Simulation summary

silver sulfite (Ag$_{2}$SO$_{3}$) (space group P2$_{1}$/c, #14) / r2SCAN+rVV10 / volume of the conventional unit cell: 341.5 Å³ / number of formula units Z: 4
LaSI (space group R-3m) / HSE06+D3 / volume of the conventional unit cell (hexagonal axes): 599.4 Å³ / number of atoms in the cell: 18
ordered NiGeSe$_{1.5}$S$_{0.5}$ (space group Fmm2, #42) / r2SCAN / volume of the conventional unit cell (32 atoms): 668.8 Å³
silane (SiH$_{4}$) (space group C2/c, #15) / SCAN+rVV10 / volume of the conventional unit cell (20 atoms): 238.5 Å³
RbCoBr3 (space group Pm-3m) / r2SCAN+U / volume of the conventional unit cell: 143.1 Å³ / number of atoms in the cell: 5
tetragonal BeAg2F4 (space group #121) / PBEsol / volume of the conventional unit cell: 192.0 Å³ / number of formula units Z: 2 / volume per atom: 13.71 Å³
intermetallic Ta$_{2}$VCo (space group Amm2, #38) / r2SCAN / volume of the conventional unit cell: 358.6 Å³ / number of formula units Z: 6 / volume per atom: 14.94 Å³
yttrium niobium oxide (YNb$_{3}$O$_{6}$) (space group P-62m, #189) / r2SCAN / volume of the conventional unit cell (10 atoms): 127.8 Å³
strontium cobalt germanide (SrCoGe$_{3}$) (space group I4mm, #107) / r2SCAN / volume of the conventional unit cell: 187.6 Å³ / number of atoms in the cell: 10 / volume per atom: 18.76 Å³
Ni7PtAl4 (space group Pm) / r2SCAN / volume of the conventional unit cell (Z = 1): 140.4 Å³
intermetallic Zr$_{2}$Mo$_{3}$Al (space group P6$_{3}$/mmc, #194) / r2SCAN / volume of the conventional unit cell: 214.7 Å³ / number of atoms in the cell: 12 / volume per atom: 17.89 Å³
strontium nickel bromide (SrNiBr$_{6}$) (space group R-3m, #166) / PBEsol / volume of the conventional unit cell (hexagonal axes): 675.7 Å³ / number of formula units Z: 3 / volume per atom: 28.16 Å³
Al$_{2}$YBSb$_{4}$ (space group P3m1, #156) / PET-OMAD-S (machine-learned potential) / volume of the conventional unit cell: 222.3 Å³ / number of atoms in the cell: 8 / volume per atom: 27.78 Å³
intermetallic Ca$_{2}$Au$_{3}$Zn$_{6}$ (space group P-62m, #189) / r2SCAN / volume of the conventional unit cell (Z = 1): 211.6 Å³ / volume per atom: 19.24 Å³
Ge$_{2}$Bi$_{2}$Te$_{5}$ (space group R3m, #160) / rev-vdW-DF2 / volume of the conventional unit cell (hexagonal axes, Z = 3): 859.7 Å³
baddeleyite-type titanium dioxide (space group P2$_{1}$/c, #14) / SevenNet-0 (machine-learned potential) / volume of the conventional unit cell (12 atoms): 119.1 Å³
3R-copper scandium oxide / r2SCAN / volume of the conventional unit cell (hexagonal axes): 152.5 Å³ / number of atoms in the cell: 12
nickel tin antimonide (Ni$_{2}$SnSb) (space group P-6m2, #187) / MACE-MPA-0 (machine-learned potential) / volume of the conventional unit cell (4 atoms): 70.60 Å³
tantalum cobalt germanide (TaCoGe) (space group P-43m, #215) / r2SCAN / volume of the conventional unit cell (12 atoms): 192.1 Å³
ordered AlAs$_{0.2}$Sb$_{0.8}$ (space group I-4m2, #119) / PBEsol / volume of the conventional unit cell (20 atoms): 556.6 Å³
Cu21SiGe2 (space group Immm) / PET-MAD-S 1.6 (machine-learned potential) / volume of the conventional unit cell (48 atoms): 567.1 Å³
AlMoB MAB phase / r2SCAN / volume of the conventional unit cell (12 atoms): 139.1 Å³
intermetallic ZrCdAg$_{2}$ (space group I-4m2, #119) / PBEsol / volume of the conventional unit cell: 147.2 Å³ / number of atoms in the cell: 8
C14H6S4 (space group C2/c) / r2SCAN+rVV10 / volume of the conventional unit cell (Z = 4): 1162 Å³
Li3Sc(BO3)2 (space group P-3) / r2SCAN / volume of the conventional unit cell (Z = 1): 113.4 Å³
zinc tin nitride (ZnSnN$_{2}$) (space group R3m, #160) / PBE / volume of the conventional unit cell (hexagonal axes, Z = 3): 171.7 Å³
W4SSe7 (space group P3m1) / r2SCAN+D3(BJ) / volume of the conventional unit cell: 242.4 Å³ / number of atoms in the cell: 12
CuCr$_{3}$P$_{4}$O$_{16}$ (space group Pm, #6) / r2SCAN+U / volume of the conventional unit cell (Z = 1): 255.8 Å³
calcium tin fluoride (CaSnF$_{6}$) (space group C2/m, #12) / HSE06 / volume of the conventional unit cell (16 atoms): 301.5 Å³
PdZnP4 (space group Pc) / PW91 / volume of the conventional unit cell (12 atoms): 212.0 Å³ / volume per atom: 17.67 Å³
intermetallic PtCd$_{7}$ (space group Fm-3m, #225) / SevenNet-l3i5 (machine-learned potential) / volume of the conventional unit cell (32 atoms): 652.7 Å³
Zn$_{4}$MgSe$_{2}$Te$_{3}$ (space group R3m, #160) / HSE06 / volume of the conventional unit cell (hexagonal axes): 823.7 Å³ / number of formula units Z: 3